First-principles data

Within G0W0@HSE06 with spin-orbit coupling, SnSbTe in R3̄m, no. 166 (start: HSE06) is found to have a G0W0 class margin of 0.38 eV, a signed inversion gap at the G0W0 level (negative when bands are inverted) of -0.68 eV and a lasting inversion energy E_inv at the G_0W_0 level of -0.38 eV.
As₂PoSe₂ in R3̄m, no. 166 (start: HSE06) was studied in G0W0@HSE06 with spin-orbit coupling, where its G0W0 class margin equals 1.28 eV.
Within G0W0@HSE06 with spin-orbit coupling, Sr2CaPbO in P4/mmm (start: HSE06) is found to have a G0W0 class margin of 0.47 eV, a signed inversion gap at the G0W0 level (negative when bands are inverted) of -0.58 eV and a lasting inversion energy E_inv at the G_0W_0 level of -0.47 eV.